Simulation summary

| compound | symmetry | case | functional | remark | result |
|---|---|---|---|---|---|
| zircon-type lutetium orthovanadate | I41/amd | hole transport | r2SCAN with spin–orbit coupling | The holes are so heavy that they may hop rather than move in bands, which the calculation assumes | highest power factor over relaxation time (300 K) 15 ×10¹⁰ W/(m K² s); highest power factor over relaxation time (600 K) 24 ×10¹⁰ W/(m K² s); highest power factor over relaxation time (900 K) 24 ×10¹⁰ W/(m K² s) |
| nickel carbonate (NiCO3) | R-3c | - | r2SCANh | - | calculated band gap 4.74 eV |
| Pd4HgO8 | R-3m | - | r²SCAN | - | density 6.614 g/cm³; mean distance to the nearest neighbour 2.067 Å; lattice constant a 6.158 Å; lattice constant c 17.30 Å; mean distance from the Hg site to its 6 nearest neighbours 2.509 Å |
| Nb2V3B6 | Cmmm | - | r²SCAN | - | states at the Fermi level 0.33 per eV per atom |
| HfZrN | P3m1 | - | HSE06 | - | density of states within about 0.2 eV of the Fermi level 0.591 states/eV per atom; mean Fermi velocity 3.623 10⁵ m/s |
| Fe2CoNi9 | P4/mmm | Al substituting for Co, 1 in 4 | r2SCAN+rVV10 | - | density of states within about 0.4 eV of the Fermi level 0.719 states/eV per atom; spin polarisation near the Fermi level -60.67 %; net spin moment of the cell 55.22 μB; largest spin moment on one atom 3.180 μB |
| NaNpPd2P2 | P-3m1 | - | r²SCAN | - | plasma frequency 4.21 eV; rms Fermi velocity 5.92 ×10⁵ m/s; resistivity times mean free path 16.7 ×10⁻¹⁶ Ω m²; lowest plasma frequency 0.27 eV; highest plasma frequency 5.16 eV; resistivity times mean free path along best axis 11.1 ×10⁻¹⁶ Ω m² |
| BaB4O6F2 | P21/c | - | r²SCAN | - | mean electron effective mass 0.64 electron masses |
| PbBiBr5 | P21/m | - | r2SCAN+rVV10 | - | energy above hull 37 meV/atom; cohesive energy 2.75 eV/atom; density 5.99 g/cm³; formation energy with spin-orbit coupling -0.786 eV/atom |
| Y4TaN5 | I4 | - | r²SCAN | - | volume 13.7 Å³ per atom |
| monolayer SnSe2 stacked on monolayer SnS | - | - | r2SCAN+rVV10 | unreliable, as it has next to no gap | binding energy 18.4 meV/Å²; spacing 3.29 Å; interface dipole 0.579 eV |
| CuSc7Zr8N16 | P-3m1 | - | r2SCAN, for its lowest face | - | surface energy 1.42 J/m²; work function 4.52 eV |